Compound  Space group  Functional  Remark  Result
In2PAs  R3m  PBEsol  -  unit cell volume (hexagonal axes) 319.5 Å³; number of atoms in the cell 12; volume per atom 26.63 Å³
titanium dioxide  P42/nmc  PBE  doubtful  volume of the conventional unit cell (6 atoms) 61.20 Å³
C26H26Br2N2Te3  P-1  rVV10  -  cell volume V (Z = 2) 1324 Å³; volume per atom 11.22 Å³
1T-PtSe2  P-3m1  r2SCAN+D3(BJ)  -  unit-cell volume (Z = 1) 62.86 Å³
zinc metasilicate  R3c  r2SCAN+D3(BJ)-ATM  -  unit cell volume (hexagonal axes, Z = 6) 249.7 Å³
cesium hexafluorophosphate  Fm-3m  r2SCAN0  -  volume of the unit cell (Z = 4) 780.2 Å³; volume per atom 24.38 Å³
RuAl  P4/mmm  PET-OMat-S (machine-learned potential)  -  cell volume V (2 atoms) 27.14 Å³
Ag16PdSe8Sn7Te16  Pm  r2SCAN+rVV10  -  conventional cell volume (48 atoms) 1456 Å³; volume per atom 30.33 Å³
AlHf4N3  P63/mmc  PBEsol  -  cell volume V 213.4 Å³; number of formula units Z 2
CaO4RuSr  I4mm  r2SCAN  -  unit-cell volume 184.1 Å³; number of atoms in the cell 14
CdHgO2  I-42d  MACE-MPA-0 (machine-learned potential)  -  volume of the conventional unit cell 287.0 Å³; number of atoms in the cell 16
BaHg  Pm-3m  PET-OMat-S (machine-learned potential)  -  cell volume V 75.35 Å³; number of atoms in the cell 2
WAg  Cmmm  PBEsol  -  volume of the conventional unit cell (4 atoms) 64.05 Å³
Rb2ZrClI2Br3  Fmm2  r2SCAN  -  cell volume (36 atoms) 1350 Å³; volume per atom 37.51 Å³
Ag3BrCl2  I4/mmm  PBEsol  -  unit cell volume (Z = 2) 253.6 Å³
Ag2PdPt5  P2/m  PET-OMAD-S (machine-learned potential)  -  unit cell volume 121.9 Å³; number of formula units Z 1; volume per atom 15.23 Å³
AgLaO6Ti2  R32  r2SCANh  -  volume of the unit cell (hexagonal axes) 347.1 Å³; number of formula units Z 3
SrCo3I8  P-3m1  r2SCAN+U  -  cell volume (12 atoms) 435.6 Å³
B2Fe3Ni  Fmm2  MACE-MPA-0 (machine-learned potential)  -  unit cell volume (Z = 4) 215.2 Å³
KNdO2  R-3m  r2SCAN  -  unit-cell volume (hexagonal axes, 12 atoms) 212.8 Å³
GaIn2P3  Imm2  PBEsol  -  volume of the unit cell (12 atoms) 282.1 Å³
AuHfPd2  I4/mmm  r2SCAN  -  cell volume V 131.8 Å³; number of atoms in the cell 8; volume per atom 16.47 Å³
Al2InN6Sc3  Cm  PBEsol  -  volume of the conventional unit cell 253.7 Å³; number of atoms in the cell 24
In2Cr2O7  C2/m  r2SCAN+U  -  volume of the unit cell (22 atoms) 288.2 Å³